Calculated properties

[DFT (r2SCAN)] Sr2Pd3Sb2As (Immm, orthorhombic): zz component of the As electric-field-gradient tensor in its principal axis system = 17.7 ×10²¹ V/m², asymmetry parameter of the electric field gradient at As = 0.30, As quadrupolar coupling constant CQ (absolute value) = 133 MHz, As NQR frequency ν_NQR (highest line) = 67.6 MHz
[DFT (r2SCAN)] LiAmO2 (Pnma, orthorhombic): zz component of the Li electric-field-gradient tensor in its principal axis system = -0.29 ×10²¹ V/m², asymmetry parameter of the electric field gradient at Li = 0.10, Li quadrupolar coupling constant CQ (absolute value) = 0.278 MHz, Li NQR frequency ν_NQR (highest line) = 0.139 MHz